Calculated properties

Formula & Symmetry & Case & experimental value & Theory & Remark & Result \\
\hline
AgSbS2 (silver antimony sulfide) & P2/c & - & - & r²SCAN+rVV10 & - & net magnetization 0.00 μ_B/atom \\
SC16 gallium(III) arsenide (0 0 1) & - & thickness t = 7.1 Å & GaAs (F-43m): surface energy 0.87 J/m² ((110) face, fracture energy, fracture experiments) & r²SCAN & - & specific surface energy 0.29 J/m² \\
CuBiSrS3 & Cmcm & - & - & r²SCAN+rVV10 & - & net magnetization 0.00 μ_B/atom \\
Au3Rb2 & Immm & - & - & r²SCAN & - & hyperbolic bandwidth 0.11 eV; metric chroma (C*) 7; lightness index L* 70; CIELAB a* -6; b* color value (+ yellow, − blue) -2; minimum ħω_p over polarizations 2.12 eV \\
CoTeI & Pmmn & - & - & r²SCAN+rVV10 & the magnetic order is undecided & maximum magnetic moment on an individual atom 0.54 Bohr magnetons; saturation magnetization 0.00 T; unsigned degree of spin polarisation at E_F 0.0 %; E(lowest non-FM order) − E(FM) -3 meV per magnetic atom \\
NiAs-type NiBi & P63/mmc & - & a = 4.07, c = 5.33 Å (anti-NiAs type, 298 K) & GGA-PBEsol & - & mass density 11.78 g/cm³; average nearest-neighbour interatomic distance 2.642 Å; unit cell dimension a 4.105 Å; c-axis lattice parameter 5.169 Å; Bi-site bond length averaged over the 6 nearest neighbours 2.700 Å \\
Ca2B6O11 (dicalcium hexaborate) & C2 & - & - & GGA-PBE & - & calculated minimum vertical gap between the valence and conduction bands 5.52 eV \\
InTi2B & P6_3/mmc & - & - & r²SCAN & - & modulus of rigidity 74 GPa; modulus of elasticity 181 GPa \\